With MACE-MPA-0 (machine-learned potential), we obtain for MoGa (Cmcm, no. 63) a conventional cell volume of 121.2 Å³ and a number of formula units Z of 4. Calculations on LiOsCl6 (R-3) with WC yield a volume of the conventional unit cell (hexagonal axes, Z = 3) of 519.1 Å³. Calculations on K2Mg5Sn3 (I4/mmm, no. 139) with PBEsol yield a conventional cell volume of 567.2 Å³ and a number of atoms in the cell of 20. Calculations on Zn2Sn2GeO8 (C2/m) with MACE-MPA-0 (machine-learned potential) yield a conventional cell volume (Z = 2) of 353.7 Å³ and a volume per atom of 13.60 Å³. Calculations on Zr2TiV3O2 (Imm2, no. 44) with r²SCAN yield a volume of the conventional unit cell (Z = 2) of 218.0 Å³. With MACE-MPA-0 (machine-learned potential), we obtain for MgNi2Te3 (P6322, no. 182) a unit cell volume (12 atoms) of 255.0 Å³. Calculations on Zr3CoAu5Al3 (Imm2, no. 44) with r2SCAN+rVV10 yield a cell volume V (Z = 2) of 411.3 Å³. Calculations on δ2-MoN with PET-MAD-S 1.6 (machine-learned potential) yield a volume of the conventional unit cell of 39.99 Å³ and a number of atoms in the cell of 4.